Crystal; Space group; Method; Remark; Result
Zr4Al3Ge; Pmm2, No. 25; r2SCAN meta-GGA; -; unit-cell volume (8 atoms) 157.2 Å³
Pt2CuAl; Fm-3m, No. 225; SCAN; -; "conventional cell volume 213.7 Å³; number of atoms in the cell 16"
Nb2CN; Imm2, No. 44; DFT (PBE); -; "unit cell volume 89.83 Å³; number of atoms in the cell 8; volume per atom 11.23 Å³"
Cu2AuIn; F-43m; DFT (PBEsol); -; volume of the conventional unit cell (16 atoms) 244.8 Å³
ZnHgSb; P63mc, No. 186; SevenNet-0 (machine-learned potential); -; "unit cell volume 154.2 Å³; number of atoms in the cell 6"
In2Ga2SeTe3; Fmm2, No. 42; MACE-MPA-0 (machine-learned potential); -; "cell volume 976.4 Å³; number of atoms in the cell 32"
LuScHf2Ge8; Cm, No. 8; optB86b-vdW; -; "unit cell volume 445.2 Å³; number of atoms in the cell 24; volume per atom 18.55 Å³"
vacancy-ordered double perovskite Cs2SnI6; -; DFT (PBE); -; unit cell volume (36 atoms) 1749 Å³
LiSbF6; R-3; r2SCAN meta-GGA; doubtful; unit cell volume (hexagonal axes, 24 atoms) 305.0 Å³
RbSnP; R3m, No. 160; MACE-MPA-0 (machine-learned potential); -; "unit-cell volume (hexagonal axes) 278.7 Å³; number of atoms in the cell 9"
Sr3Rh2; P4/mbm; r2SCAN meta-GGA; -; cell volume (10 atoms) 286.9 Å³
Ti2W5; C2/m; PET-OMat-S (machine-learned potential); -; "conventional cell volume 226.4 Å³; number of formula units Z 2"